Simulation summary

| Compound | Symmetry | Case | Method | Result |
|---|---|---|---|---|
| hexagonal La₂RuIr₃ | P6₃/mmc | 99Ru Mössbauer parameters | r2SCAN | Ru IS vs. Ru metal -0.06 mm/s; Ru quadrupole coupling constant -0.30 mm/s; Vzz(Ru) -3.87 ×10²¹ V/m²; EFG asymmetry (Ru) 0.00 |
| tetragonal MgRuGa | I4mm | 99Ru Mössbauer parameters | r2SCAN | Ru IS vs. Ru metal -0.53 mm/s; Ru quadrupole coupling constant 0.28 mm/s; Vzz(Ru) 3.62 ×10²¹ V/m²; EFG asymmetry (Ru) 0.00 |
| trigonal KRuInH₆ | P312 | 99Ru Mössbauer parameters | r2SCAN | Ru IS vs. Ru metal -0.20 mm/s; Ru quadrupole coupling constant 0.03 mm/s; Vzz(Ru) 0.39 ×10²¹ V/m²; EFG asymmetry (Ru) 0.00 |
| cubic ScRuRhSb | F4̄3m | 99Ru Mössbauer parameters | r2SCAN | Ru IS vs. Ru metal -0.68 mm/s; Ru quadrupole coupling constant 0.00 mm/s |
| rhombohedral Sc₄Co₂RuGa | R3̄m | 99Ru Mössbauer parameters | r2SCAN | Ru IS vs. Ru metal 0.10 mm/s; Ru quadrupole coupling constant 0.25 mm/s; Vzz(Ru) 3.18 ×10²¹ V/m²; EFG asymmetry (Ru) 0.27 |
| CaRu2Si2 | Fddd | 99Ru Mössbauer spectrum | r2SCAN | Ru IS vs. Ru metal -0.21 mm/s; Ru quadrupole coupling constant 0.86 mm/s; Vzz(Ru) 11.1 ×10²¹ V/m²; EFG asymmetry (Ru) 0.06 |
| cubic ScMgRuCu | F4̄3m | 99Ru Mössbauer parameters | r2SCAN | Ru IS vs. Ru metal -0.13 mm/s; Ru quadrupole coupling constant 0.00 mm/s |